Calculated properties

1. monoclinic Bi2Sb4Se4Te5 (space group Cm, no. 8), two-dimensional crystal, 2 layers: PBEsol+D3(BJ) (remark: doubtful) valence band maximum below the vacuum level 4.83 eV
2. cubic La2Hf3O9 (space group I23, no. 197), vanadium substitutional on hafnium, 1 in 6: vdW-DF-cx total magnetic moment per cell 1 μ_B, maximum local spin moment 0.844 μ_B